Calculated properties

Compound  Symmetry  Theory  Result
Li3SrFeN3  R-3  r2SCAN with spin–orbit coupling  orbital contribution to the Fe magnetic moment with spins oriented along the c axis -0.015 Bohr magnetons; N orbital moment for magnetization along the a axis 0.001 Bohr magnetons
Ni2PdCu  P4/mmm  r2SCAN with spin–orbit coupling  orbital contribution to the Ni magnetic moment with spins oriented along the c axis 0.053 Bohr magnetons; orbital contribution to the Cu magnetic moment with spins oriented along the c axis 0.001 Bohr magnetons; Ni orbital moment for magnetization along the a axis 0.061 Bohr magnetons; Cu orbital moment for magnetization along the a axis 0.002 Bohr magnetons
NiRu2Pt2  I4/mmm  r2SCAN with spin–orbit coupling  orbital contribution to the Ni magnetic moment with spins oriented along the c axis 0.039 Bohr magnetons
K2TcCl6  Fm-3m  r2SCAN with spin–orbit coupling  orbital contribution to the Cl magnetic moment with spins oriented along the c axis 0.003 Bohr magnetons; Cl orbital moment for magnetization along the a axis 0.003 Bohr magnetons